First-principles data

At the DFT-HSE06 level, zirconium substituting for scandium adjacent to a scandium vacancy in cubic scandium sesquioxide [Ia-3, no. 206] (remark: the host may rearrange around Zr_Sc–v_Sc(+2); the host may rearrange around Zr_Sc–v_Sc(+1)) shows a transition level above valence band (+2/+1) of 0.68 eV and a transition level below conduction band (+2/+1) of 5.02 eV.
At the DFT-r2SCAN level, YbMgGa4 [P-6m2] shows a reflectance (450 nm) of 67 %, a reflectance (550 nm) of 63 %, a reflectance (633 nm) of 57 % and a reflectance (650 nm) of 56 %.
At the r2SCAN+rVV10 level, AgSb2TeS3 [R-3m, no. 166] (remark: has imaginary modes; without LO-TO splitting) shows a highest zone-center phonon of 306 cm-1.
At the r2SCAN+U level, Ba2Co(OH)6 [P21/c, no. 14] shows a Neel temperature of 2.1 K, a mean field temperature of 3.2 K, a Curie Weiss temperature of -6.0 K, a magnon bandwidth of 0.78 meV, a fastest magnon speed of 0.51 km/s and a slowest magnon speed of 0.19 km/s.
At the DFT-r2SCAN level, Hg2Mo2O7 (mercury molybdenum oxide) [P-1, no. 2] shows a mean phonon frequency (Hg) of 83 cm-1, a mean phonon frequency (Mo) of 277 cm-1 and a mean phonon frequency (O) of 436 cm-1.
According to DFT-r2SCAN, PdPtIn [P21/m] has an electrons per atom (filled shells, In 5p) of 2.1 and a band centre from the Fermi level (filled shells, In 5p) of -4.06 eV.
According to DFT-r2SCAN, Hf4FeCuP2 (hafnium iron copper phosphide) [Pm, no. 6] has an elastic constant (C11) of 305 GPa, an elastic constant (C12) of 101 GPa, an elastic constant (C13) of 87.4 GPa, an elastic constant (C22) of 261 GPa, an elastic constant (C23) of 126 GPa and an elastic constant (C33) of 235 GPa.
According to r2SCAN+rVV10, Na8UO6 (sodium uranium oxide) [R-3, no. 148] (remark: without LO-TO splitting) has a highest zone-center phonon of 602 cm-1.